{"compound": "Hf5Mn4Co", "space_group": "No. 123", "method": "DFT-r2SCAN", "states at the Fermi level per eV per atom of its element (Hf 5d)": 0.55, "states at the Fermi level per eV per atom of its element (Mn 3d)": 0.90, "states at the Fermi level per eV per atom of its element (Co 3d)": 0.21}
{"compound": "corundum (Al2O3)", "system": "Zn–vacancy defect pair (Zn_Al–V_Al)", "method": "DFT-HSE06", "remark": "Zn_Al–v_Al(+1) can rearrange into a lower defect; Zn_Al–v_Al can rearrange into a lower defect; the host may rearrange around v_Al(+1); v_Al can rearrange into a lower defect", "binding energy (positive if they attract) (Zn_Al(0) + v_Al(+1) → Zn_Al–v_Al(+1)) [eV]": 0.42}
{"compound": "I4/mcm Ta2B(101) on P42/mnm TiO2(100)", "method": "r2SCAN+rVV10 with HSE06 band edges", "remark": "this method failed a lab check: a barrier's change between two metals on one substrate", "electron barrier [eV]": 0.454, "hole barrier [eV]": 2.92}
{"compound": "Li2NiSi3", "space_group": "No. 194", "method": "DFT-r2SCAN", "plasma frequency [eV]": 3.17, "rms Fermi velocity [×10⁵ m/s]": 6.02, "resistivity times mean free path [×10⁻¹⁶ Ω m²]": 31.4, "lowest plasma frequency [eV]": 2.89, "highest plasma frequency [eV]": 3.30, "resistivity times mean free path along best axis [×10⁻¹⁶ Ω m²]": 30.2}
{"compound": "ordered Cu3Sn0.5Si0.5", "space_group": "No. 25", "method": "DFT-r2SCAN", "formation energy [eV/atom]": 0.01}
{"compound": "chalcopyrite CuBSe2", "method": "DFT-r2SCAN", "density [g/cm³]": 5.71, "energy above competing phases [meV/atom]": 42, "cohesive energy [eV/atom]": 3.97}
{"compound": "beta-LiSn", "space_group": "No. 141", "method": "DFT-r2SCAN", "plasma energy (a) [eV]": 4.8, "plasma energy (c) [eV]": 4.9}
{"compound": "MnTa2O6", "space_group": "No. 136", "method": "r2SCAN+U", "rms displacement along one axis at 0 K (Mn) [Å]": 0.043, "rms displacement along one axis at 0 K (Ta) [Å]": 0.029, "rms displacement along one axis at 0 K (O) [Å]": 0.055}
{"compound": "HoAs(100)/Ru(10-10)", "method": "r2SCAN+rVV10", "work of separation [J/m²]": 3.21, "shortest distance across [Å]": 2.38, "contact potential [eV]": -0.863}
{"compound": "Ca2Ni3RuSi4", "space_group": "No. 115", "method": "DFT-r2SCAN", "reflectance (450 nm) [%]": 48, "reflectance (550 nm) [%]": 56, "reflectance (633 nm) [%]": 61, "reflectance (650 nm) [%]": 62}
{"compound": "Tl3NbS4", "space_group": "No. 217", "observed": "band gap = 2.58 eV", "method": "HSE06+D3", "calculated band gap [eV]": 3.06}
{"compound": "Cd2Sn2SbP3", "space_group": "No. 5", "system": "O at the P position, Wyckoff position 2b at (0, 0.77, 0.5)", "method": "r2SCAN+rVV10 with HSE06 band edges", "remark": "further charges may be stable", "zero phonon line (electron capture at charge 0) [eV]": 0.42, "relaxation energy (electron capture at charge 0) [eV]": 0.42, "mean phonon energy (electron capture at charge 0) [meV]": 18, "classical barrier to nonradiative capture (electron capture at charge 0) [eV]": 0.00}
{"compound": "Pd5CdSe", "space_group": "No. 123", "method": "DFT-r2SCAN", "interband ε2 (3 eV)": 11, "interband ε2 (5 eV)": 5.0}
{"compound": "TlAcI", "space_group": "No. 164", "method": "r2SCAN+rVV10 shifted to the HSE06 gap", "refractive index at long wavelengths": 3.51, "electronic permittivity": 12.3, "refractive index at 589 nm": 3.23, "birefringence at long wavelengths": 0.491, "birefringence at 589 nm": 0.606, "onset of direct absorption at 1 per μm [eV]": 1.15}
{"compound": "Mg2NbPd9", "space_group": "No. 123", "method": "DFT-r2SCAN", "remark": "metallic, and in good metals electrons carry most of the heat", "bulk over shear modulus": 2.61, "longitudinal sound speed [km/s]": 4.90, "transverse sound speed [km/s]": 2.47, "mean sound speed [km/s]": 2.77, "Debye temperature [K]": 333, "minimum lattice thermal conductivity [W/(m K)]": 0.89}
{"compound": "Mo2RhCo", "space_group": "No. 47", "method": "DFT-r2SCAN", "lowest optical phonon at the zone centre (negative if imaginary) [cm⁻¹]": 126.9}
{"compound": "C8H20Cl2N2O3Pt", "space_group": "No. 2", "method": "DFT-HSE06", "calculated least direct gap [eV]": 4.13, "calculated band gap with spin-orbit coupling [eV]": 4.09, "calculated least direct gap with spin-orbit coupling [eV]": 4.10}
{"compound": "P63/mmc La(0001) on P42/mnm ZnF2(100)", "method": "r2SCAN+rVV10 with HSE06 band edges", "remark": "this method failed a lab check: a barrier's change between two metals on one substrate", "electron barrier [eV]": 0.0808, "hole barrier [eV]": 6.07}
{"compound": "SrCoF5", "space_group": "No. 15", "method": "r2SCAN+U", "energy above hull [meV/atom]": 0.0, "density [g/cm³]": 3.63}
{"compound": "GeTeSe glass (atomic ratio Ge:Te:Se = 12:24:64)", "method": "r2SCAN with HSE06's shift", "remark": "a learned potential made the glass", "refractive index at 1550 nm": 3.054}
{"compound": "ZrNbIr6", "space_group": "No. 123", "method": "DFT-r2SCAN", "plasma frequency [eV]": 5.25, "rms Fermi velocity [×10⁵ m/s]": 5.91, "resistivity times mean free path [×10⁻¹⁶ Ω m²]": 11.4, "lowest plasma frequency [eV]": 5.08, "highest plasma frequency [eV]": 5.33, "resistivity times mean free path along best axis [×10⁻¹⁶ Ω m²]": 11.3}
{"compound": "Sr2AuSb", "space_group": "No. 225", "method": "r2SCAN+rVV10", "isochoric specific heat at 298 K [J/(g K)]": 0.199}
{"compound": "Mo0.75Pt0.25S2", "space_group": "R3m", "system": "random alloy", "method": "DFT-HSE06", "remark": "The cell didn't keep the structure that is given, since its atoms lie 0.32 Å (rms) from their sites, so its values are those of a distorted form", "calculated band gap [eV]": 0.59}
{"compound": "La2Y3Mg2", "space_group": "No. 65", "method": "DFT-r2SCAN", "volume [Å³/atom]": 31.6}